First-principles data

With r²SCAN, we obtain for tetragonal Eu2Au4AgSn3 (space group No. 115) a formation energy of -0.56 eV/atom. With r²SCAN, we obtain for monoclinic KIrF5 (space group No. 15) a formation energy of -2.15 eV/atom. Calculations on monoclinic BaSr(O2)2 (space group No. 12) with r²SCAN yield a formation energy of -2.06 eV/atom. With r2SCAN+rVV10, we obtain for monoclinic CsBeInI4 (space group No. 11) a formation energy of -0.96 eV/atom. With r2SCAN+U, we obtain for rhombohedral NiIn2TiO6 (space group No. 146) a formation energy of -2.16 eV/atom. Calculations on BaMgTeSe (space group Pm) with SevenNet-l3i5 (machine-learned potential) yield a formation energy of -1.38 eV/atom. Calculations on ErRuAsO (space group P4/nmm) with r²SCAN yield a formation energy of -2.09 eV/atom. With r2SCAN+U, we obtain for monoclinic NaLiCu2Si4O12 (space group No. 12) a formation energy of -2.33 eV/atom. With r²SCAN, we obtain for Sc2Fe (space group P-1) a formation energy of 0.03 eV/atom. With r²SCAN, we obtain for tetragonal La4Rh3Ga16 (space group No. 123) a formation energy of -0.68 eV/atom. With r2SCAN+D3(BJ), we obtain for monoclinic BiSbS3 (space group No. 12) a formation energy of -0.38 eV/atom. Calculations on orthorhombic Mn3SiBi2 (space group No. 38) with r2SCAN+rVV10 yield a formation energy of -0.10 eV/atom. Calculations on tetragonal Sc4TiN5 (space group No. 87) with GGA-PBEsol yield a formation energy of -2.05 eV/atom. Calculations on monoclinic La4As2PTe (space group No. 10) with r2SCAN+rVV10 yield a formation energy of -1.86 eV/atom. Calculations on hexagonal Cu5Si (pentacopper silicide) (space group No. 189) with GGA-PBEsol yield a formation energy of -0.09 eV/atom. With MACE-MPA-0+D3(BJ) (machine-learned potential), we obtain for MgSiPAs (space group Cc) a formation energy of -0.35 eV/atom. Calculations on monoclinic Sc6As2PS3 (space group No. 12) with TPSS (remark: doubtful: it includes the strain energy of another functional's geometry) yield a formation energy of -1.77 eV/atom. Calculations on tetragonal double perovskite strontium zinc tungstate with r²SCAN yield a formation energy of -2.71 eV/atom. With r²SCAN, we obtain for tetragonal SrCaH2Cl2 (space group No. 99) a formation energy of -1.77 eV/atom. With r²SCAN, we obtain for triclinic Ni7Pt4 (space group No. 2) a formation energy of -0.08 eV/atom. Calculations on rhombohedral Sc4Zn3In (space group No. 166) with r²SCAN yield a formation energy of -0.44 eV/atom. Calculations on monoclinic ZrSe2I2 (space group No. 12) with rVV10 yield a formation energy of -1.07 eV/atom. With r2SCAN+U, we obtain for monoclinic Cd2AuPuO6 (space group No. 12) a formation energy of -1.68 eV/atom. When SiO2 (α-tridymite) is measured, the formation enthalpy is -909.06 kJ/mol, or -3.1406 eV/atom (298 K). With r²SCAN, we obtain for tetragonal SiO2 (silicon(IV) oxide) (space group No. 141) a formation energy of -2.85 eV/atom.